InGaAsSb in Pmmn
functional: MACE-MPA-0 (machine-learned potential)
remark: doubtful
cell volume: 197.7 Å³
number of formula units Z: 2

K2Hg in P63/mmc
functional: r2SCAN+rVV10
cell volume V: 298.7 Å³
number of atoms in the cell: 6